{"compound": "AlMnBa₂S₅", "space_group": "#36", "method": "r2SCAN+rVV10", "formation energy [eV per atom]": -1.7}
{"compound": "TaHfSi", "space_group": "#62", "method": "GGA-PBEsol", "R(589 nm) [%]": 48.54, "index of refraction at 589 nm": 3.381, "index of refraction at 193 nm": 1.952}
{"compound": "Rb2SiTe3", "space_group": "C2/m", "method": "r2SCAN+rVV10", "calculated energy band gap [eV]": 1.1}
{"compound": "BaGeAs₂", "space_group": "#122", "system": "at 300 K", "method": "r2SCAN+rVV10", "median mean free path Λ of thermal energy carriers [nm]": 6.9, "median speed of heat-carrying phonons [km/s]": 1.7, "median heat-carrier lifetime [ps]": 4.1}
{"compound": "NdAsO4", "space_group": "P21/c", "method": "r²SCAN", "zz component of the As electric-field-gradient tensor in its principal axis system [×10²¹ V/m²]": -3.74, "EFG asymmetry parameter η at the As site": 0.50, "As NQCC (absolute value) [MHz]": 28.1, "highest-frequency As NQR line [MHz]": 14.6}
{"compound": "Pb₃Y", "space_group": "#139", "method": "r²SCAN", "magnetic moment per atom [μB per atom]": 0.0}
{"compound": "LiAgMgBr4", "space_group": "Imma", "method": "r2SCAN+rVV10", "energy above the ground-state hull [meV per atom]": 29, "cohesive energy of the solid [eV per atom]": 3.12, "D_calc [g/cm³]": 4.25}
{"compound": "Gd2SbI2", "space_group": "P-3m1", "method": "r2SCAN+rVV10", "DOS at EF with SOC [per eV per atom]": 0.35}
{"compound": "Zn₂CuPd₆", "space_group": "#69", "method": "r²SCAN", "elastic constant C11 [GPa]": 234, "elastic constant C12 [GPa]": 160, "elastic constant C13 [GPa]": 112, "elastic constant C22 [GPa]": 192, "elastic constant C23 [GPa]": 162, "elastic constant C33 [GPa]": 235}
{"compound": "AlTaNb₂", "space_group": "#123", "method": "PET-OMat-S (machine-learned potential)", "formation energy [eV per atom]": -0.2}
{"compound": "Pt₂LuSi₂", "space_group": "#139", "method": "r²SCAN", "average Bader volume of Lu [Å^3]": 14.4, "average Bader volume of Pt [Å^3]": 21.5, "average Bader volume of Si [Å^3]": 13.1}
{"compound": "MgSr₂H₆", "space_group": "#164", "system": "Mg_Sr center", "method": "r2SCAN with HSE06 band edges", "luminescence band width at 300 K for capture of a hole by the defect with charge -1 [eV]": 0.76}